At the r²SCAN+U shifted to the HSE06 gap level, triclinic V₄MgO₁₀ [P1̄] shows a direct absorption onset at α = 1 μm⁻¹ of 3.26 eV, a calculated optical absorption onset relative to Eg of 0.18 eV, a direct absorption onset at α = 10 μm⁻¹ of 3.49 eV, a direct optical absorption coefficient α at λ = 589 nm of 0.00 per μm and an ideal solar cell efficiency for a 0.5 μm thick absorber with direct absorption only of 2.3 %.